DFT results

Ta₂MnRu₃ (space group P4/mmm); DFT (r2SCAN) (remark: other calculations of this phase find no net moment); magnetic moment per formula unit: 4.66 μB
Y2Cu2Ga (space group Immm); DFT (r2SCAN); magnetic moment per formula unit: 0.63 μB
Cu₂MnSnSSe₃ (space group Cm); hybrid DFT (HSE06) (remark: other calculations of this phase find no net moment); magnetic moment per formula unit: 5.00 μB
antiperovskite Gd₃AlC; optB88-vdW+U+SOC (remark: other calculations of this phase find no net moment); magnetic moment per formula unit: 21.14 μB
Mg₃SnI₆Cl₂ (space group P-3m1); r2SCAN+rVV10; magnetic moment per formula unit: 0.00 μB
Hf4CrN5 (space group I4/m); DFT (PBE) (remark: another spin order may be lower); magnetic moment per formula unit: 2.64 μB
ZrAsTe (space group Immm); r2SCAN+rVV10; magnetic moment per formula unit: 0.00 μB
Mn₅Si₃O₁₂ (space group Ia-3d); PBE+U (remark: in its own antiferromagnetic order); magnetic moment per formula unit: 0.00 μB
Pt₃P₂ (space group Ibam); DFT (r2SCAN); magnetic moment per formula unit: 0.00 μB
VCo2Pd (space group R-3m); DFT (r2SCAN); magnetic moment per formula unit: 1.11 μB
Fe₄PdNi₅ (space group Pmmm); HSE03 (remark: another spin order may be lower); magnetic moment per formula unit: 16.36 μB
Lu₇Ru₂Te₂ (space group Imm2); DFT (r2SCAN) (remark: the magnetic order is undecided); magnetic moment per formula unit: 0.00 μB
K₃Ni₂ZnF₉ (space group P6₃/mmc); PBE+U (remark: another spin order may be lower); magnetic moment per formula unit: 4.00 μB
KB₂C (space group I4/mmm); DFT (r2SCAN); magnetic moment per formula unit: 0.00 μB
TaTiMn₄Al₂ (space group P4/mmm); DFT (PBEsol) (remark: another spin order may be lower); magnetic moment per formula unit: 4.96 μB
Pu₃GeC (space group P6₃/mmc); DFT (r2SCAN); magnetic moment per formula unit: 16.0 μB